Computed values

CsDy2Cl7 in Pnma
functional: r2SCAN+rVV10
unit-cell volume: 1136 Å³
number of atoms in the cell: 40
volume per atom: 28.39 Å³

La24ZrTi11O60 in Pm
functional: DFT-r2SCAN
unit-cell volume (96 atoms): 1496 Å³

Au2Ga in Pnma
functional: PET-OMat-S (machine-learned potential)
remark: doubtful: the cells may differ in a second way, such as a distortion that only some of them made, so their differences needn't come from the stated change
unit-cell volume (Z = 4): 216.1 Å³

Cu2PbS3 in Cc
functional: DFT-PBEsol
unit-cell volume (24 atoms): 493.8 Å³
volume per atom: 20.58 Å³

HfW2Ti5C8 in C2/m
functional: DFT-PBE
unit-cell volume: 336.9 Å³
number of atoms in the cell: 32
volume per atom: 10.53 Å³

AgBiF4 in P4/mmm
functional: DFT-PBEsol
unit-cell volume: 90.15 Å³
number of atoms in the cell: 6

Ir2Ni2GeSi in P4mm
functional: DFT-PBEsol
unit-cell volume: 75.59 Å³
number of formula units Z: 1
volume per atom: 12.60 Å³

TlBa8Cr7F40 in P1
functional: r2SCAN+U
unit-cell volume: 794.6 Å³
number of formula units Z: 1
volume per atom: 14.19 Å³

CsLiS in R-3m
functional: DFT-PBEsol
unit-cell volume (hexagonal axes, 18 atoms): 542.9 Å³

Mg2CrN3 in C2/c
functional: PET-OMat-S (machine-learned potential)
unit-cell volume: 271.5 Å³
number of atoms in the cell: 24

MgSc4Zr in P4/mmm
functional: optB88-vdW
unit-cell volume (6 atoms): 140.1 Å³

CsPbI3 (caesium lead triiodide) in Cmcm
functional: DFT-r2SCAN
unit-cell volume: 939.5 Å³
number of atoms in the cell: 20
volume per atom: 46.97 Å³

CdHg3Te4 in P-43m
functional: DFT-PBEsol
remark: doubtful
unit-cell volume: 275.0 Å³
number of formula units Z: 1

CuBiO2 in P63/mmc
functional: LDA+U
unit-cell volume (8 atoms): 132.3 Å³

RuBiAs in P21/c
functional: DFT-PBEsol
unit-cell volume (12 atoms): 249.4 Å³

Y2Ni2Al in Immm
functional: DFT-r2SCAN
unit-cell volume: 186.7 Å³
number of atoms in the cell: 10
volume per atom: 18.67 Å³

Ho4CdS2 in Cmcm
functional: DFT-r2SCAN
unit-cell volume (Z = 4): 679.8 Å³

Cd3Hg2Zn2Te7 in R3m
functional: PET-OMat-S (machine-learned potential)
unit-cell volume (hexagonal axes, 42 atoms): 1451 Å³
volume per atom: 34.55 Å³

TiPdCuIn in F-43m
functional: LAK
unit-cell volume: 265.7 Å³
number of formula units Z: 4

Zr3TiCo4Ge4 in Cm
functional: r2SCAN+rVV10
unit-cell volume: 362.6 Å³
number of formula units Z: 2

La2Ag3ZnAl4 in P-4m2
functional: DFT-r2SCAN
unit-cell volume (10 atoms): 210.6 Å³

In3GaSb4 in I-42m
functional: WC
unit-cell volume: 537.3 Å³
number of formula units Z: 2
volume per atom: 33.58 Å³

Ba2CuO3 in Immm
functional: DFT-r2SCAN
unit-cell volume: 204.2 Å³
number of atoms in the cell: 12
volume per atom: 17.02 Å³

LiTlBr2 in P4/mmm
functional: DFT-PBE
unit-cell volume: 332.5 Å³
number of atoms in the cell: 12

K2NaAlF6 in Fm-3m
functional: DFT-r2SCAN
unit-cell volume: 525.1 Å³
number of atoms in the cell: 40
volume per atom: 13.13 Å³

K2HI in P4/mmm
functional: DFT (LDA)
unit-cell volume (Z = 1): 137.1 Å³
volume per atom: 34.27 Å³

ordered InP0.75As0.25 in Pm
functional: GFN1-xTB (tight binding)
unit-cell volume: 215.6 Å³
number of atoms in the cell: 8

rock-salt YN in Fm-3m
functional: DFT-PBEsol
unit-cell volume: 114.5 Å³
number of atoms in the cell: 8

SrLa2Ga2O7 in I4/mmm
functional: PBE0
unit-cell volume: 305.5 Å³
number of atoms in the cell: 24

HgAsP in R3m
functional: DFT-PBEsol
unit-cell volume (hexagonal axes, Z = 3): 214.1 Å³

Ca3Co3In in Pm
functional: DFT-PBE
unit-cell volume (28 atoms): 607.0 Å³

HfWMo2Te8 in C2
functional: SCAN+rVV10
unit-cell volume (24 atoms): 635.3 Å³
volume per atom: 26.47 Å³